Calculated properties

Within r²SCAN+rVV10, SnSbSe (space group C2/m) is found to have a unit cell volume of 381.1 Å³ and a number of formula units Z of 4.
Within r2SCAN meta-GGA, Ge1 Sc2 Y1 (space group #63) is found to have a unit cell volume (Z = 4) of 378.9 Å³ and a volume per atom of 23.68 Å³.
Nb1 O6 Pb2 Sn1 (space group #123) was studied in DFT (PBE), where its unit cell volume equals 143.3 Å³ and its number of formula units Z equals 1.
Within DFT (PBEsol), Hg1 Ni1 O2 (space group #14) is found to have a unit cell volume (Z = 2) of 101.4 Å³.
scheelite-type cesium pertechnetate was studied in DFT-LDA (remark: doubtful: it relaxed to a cell whose proportions differ from the given one's by over 8%), where its unit cell volume equals 448.6 Å³ and its number of formula units Z equals 4.
Within MACE-MPA-0 (machine-learned potential), Si2CN4 (space group Aea2) is found to have a unit cell volume (Z = 4) of 381.8 Å³.
Co2 Cu3 Fe3 (space group #6) was studied in r2SCAN meta-GGA, where its unit cell volume (8 atoms) equals 92.21 Å³.
Within r2SCAN meta-GGA, Ge2 Pt5 Rh1 (space group #10) is found to have a unit cell volume of 241.3 Å³, a number of atoms in the cell of 16 and a volume per atom of 15.08 Å³.
InGa2AlO6 (space group Cm) was studied in DFT (PBE), where its unit cell volume equals 231.1 Å³ and its number of formula units Z equals 2.
Within DFT (PBE), Hf2 N5 Nb2 W1 (space group #71) is found to have a unit cell volume (Z = 2) of 219.9 Å³.
rutile titanium dioxide (space group #136) was studied in SevenNet-0 (machine-learned potential), where its unit cell volume equals 64.21 Å³ and its number of atoms in the cell equals 6.
Within DFT (PBEsol), MgPbCdO2ICl (space group Cm) is found to have a unit cell volume of 295.8 Å³, a number of formula units Z of 2 and a volume per atom of 21.13 Å³.
Within r²SCAN+rVV10, Ba2 Co1 Mn2 Ni1 P4 (space group #21) is found to have a unit cell volume of 355.9 Å³ and a number of atoms in the cell of 20.
Ge1 K1 P1 (space group #186) was studied in MS2, where its unit cell volume equals 150.4 Å³, its number of formula units Z equals 2 and its volume per atom equals 25.07 Å³.
Al1 Ca1 Cd1 (space group #189) was studied in MACE-MPA-0 (machine-learned potential), where its unit cell volume equals 217.9 Å³ and its number of formula units Z equals 3.
Within r²SCAN+U, Al1 B1 Mn1 O4 (space group #62) is found to have a unit cell volume of 260.4 Å³ and a number of atoms in the cell of 28.
Mo3 Nb1 (space group #65) was studied in DFT (PBEsol), where its unit cell volume (8 atoms) equals 126.5 Å³.
Ag2HgSnS2TeSe (space group P1) was studied in MACE-MPA-0 (machine-learned potential), where its unit cell volume (8 atoms) equals 228.6 Å³.
Fe3 O6 Te1 (space group #146) was studied in MACE-MPA-0 (machine-learned potential), where its unit cell volume (hexagonal axes) equals 356.1 Å³, its number of formula units Z equals 3 and its volume per atom equals 11.87 Å³.
Within DFT (PBEsol), Ta1 Zn1 (space group #129) is found to have a unit cell volume (4 atoms) of 65.08 Å³.
tin disulfide (space group #194) was studied in DFT-LDA, where its unit cell volume equals 123.8 Å³, its number of formula units Z equals 2 and its volume per atom equals 20.64 Å³.
Ag1 Al2 Cu3 Ti2 (space group #6) was studied in PET-OMat-S (machine-learned potential), where its unit cell volume (8 atoms) equals 117.7 Å³.
Fe7 Ga1 (space group #139) was studied in MACE-MPA-0 (machine-learned potential), where its unit cell volume (16 atoms) equals 193.5 Å³.
Within r2SCAN meta-GGA, Zr3Cu4Si6 (space group I4/mmm) is found to have a unit cell volume of 388.7 Å³, a number of formula units Z of 2 and a volume per atom of 14.95 Å³.